DFT results

Q: What does hybrid DFT (HSE06) give for the (O_i + O_i) complex in cubic yttrium oxide (remark: O_i–O_i(-4) is lower with its parts further apart; shallow levels aren't counted)?
A: The lowest charge at which the defect is stable is -4 e.

Task: estimate the DFT (r2SCAN) result for Rb2Zn3S4 [Ibam].
Answer: energy separation between the two highest valence bands 0.00 eV

Q: What does r2SCAN+rVV10 give for YRb3F6 [Fm-3m]?
A: The calculated Eg is 6.58 eV.

Task: estimate the DFT (r2SCAN) result for Ba3Al2Si4 [C2/m].
Answer: bulk modulus B0 50 GPa

Task: estimate the r2SCAN+rVV10 result for the Li2Se(110)/Ge(110) interface, lattice match 2.
Answer: work of interfacial separation 1.08 J m⁻², closest atomic contact across the interface 2.54 angstrom and interface dipole Δ -1.48 eV

Q: What does DFT (r2SCAN) give for Al2SrTe4 [P4/nbm] (biaxially strained by -2% in the (110) plane)?
A: The static k value is 10.2.

Task: estimate the r2SCAN+rVV10 result for the NbSe2(0001)/ScAl3(111) interface.
Answer: work of interfacial separation 1.63 J m⁻², closest atomic contact across the interface 2.53 angstrom and ΔΦ (NbSe2 relative to ScAl3) 1.32 eV

Task: estimate the r2SCAN + spin-orbit coupling result for chalcopyrite zinc silicon arsenide.
Answer: intrinsic a-axis conductivity per unit relaxation time (σa/τ) at T = 900 K 0.0018 ×10¹⁸ per Ω m s and undoped electrical conductivity over relaxation time along the c axis at 900 K 0.0019 ×10¹⁸ per Ω m s

Q: What does DFT (r2SCAN) give for InScY2 [Imm2]?
A: The ρλ figure of merit along the worst transport axis is 23.3 ×10⁻¹⁶ Ω m².

Q: What does PBE0 give for O_F in calcium fluoride [Fm-3m]?
A: The acceptor ionization energy (0/-1) is 4.60 eV.

Q: What does optPBE-vdW give for AlZr2Hf [P4/mmm]?
A: The formation enthalpy is -0.28 eV/atom.

Q: What does DFT-PBEsol give for BaKSF [P4/nmm]?
A: The min. optical phonon freq. at Γ (imag. as negative) is 44.99 cm-1, the direction-averaged optical dielectric constant is 3.742, the directionally averaged long-wavelength refractive index is 1.934 and the extraordinary minus ordinary refractive index is -0.072.

Task: estimate the DFT-PBEsol result for W2Si [P-31m].
Answer: atomic volume 17.5 A^3/atom

Q: What does rev-vdW-DF2 give for HfZrTiSe4S2 [Cm] (remark: doubtful: the gap is so narrow that the bands may be crossed or inverted)?
A: The calculated Eg is 0.12 eV.

Task: estimate the r2SCAN+rVV10 result for Nb2TeSe8 [I422].
Answer: average Bader volume of Nb 12.9 Å3, average Bader volume of Te 37.1 Å3 and average Bader volume of Se 28.0 Å3

Q: What does vdW-DF-cx give for the (001) surface of ThTe3 [P21/m]?
A: The surface IP is 5.56 eV.

Q: What does r2SCAN+rVV10 give for FeNiCs2S4 [Fddd]?
A: The net spin moment is 0.00 μB/atom.

Q: What does PET-OMat-S (machine-learned potential) give for Al9NiRu2Ti4 [P4mm]?
A: The bulk modulus B0 is 127 GPa.

Q: What does TM give for the (110) surface of MgAuBiTe3 [P21/m] (7.8 Å film)?
A: The conduction band minimum below the vacuum level is 3.84 eV.

Q: What does r2SCAN+rVV10 give for C13H14AgClN2O4S2 [P-1]?
A: The Vzz(Ag) is -19.9 ×10²¹ V/m², the asymmetry parameter of the electric field gradient at Ag is 0.13, the Vzz(Cl) is 0.61 ×10²¹ V/m², the asymmetry parameter of the electric field gradient at Cl is 0.86, the Cl quadrupolar coupling magnitude is 1.21 MHz and the position of the highest-frequency peak in the chlorine NQR spectrum is 0.675 MHz.

Task: estimate the r2SCAN+U+rVV10 result for CoNiTlCl6 [P312].
Answer: ΔE_hull 137 meV atom⁻¹, crystal density 3.98 g/cm3 and SOC-corrected formation energy -0.869 eV/atom

Task: estimate the r2SCAN with hybrid band edges result for amorphous Ta0.9Zr0.1O1.49N0.64 on 4H-SiC (remark: a learned potential made the glass).
Answer: valence band discontinuity ΔEv (positive if higher in 4H-SiC) 0.985 eV

Q: What does DFT (r2SCAN) give for Sn2AgCa [I4/mmm] (remark: metallic, and in good metals electrons carry most of the heat)?
A: The Pugh ratio (K/G) is 2.26, the longitudinal acoustic velocity is 3.58 km s⁻¹, the S-wave velocity VS is 1.89 km s⁻¹, the mean sound speed is 2.11 km s⁻¹, the Debye temperature θD is 217 K and the minimum lattice thermal conductivity κ_min is 0.49 W/mK.

Q: What does r2SCAN+U+rVV10 give for MoTl3Cl7 [Cm]?
A: The electron effective mass along b is 0.59 m0.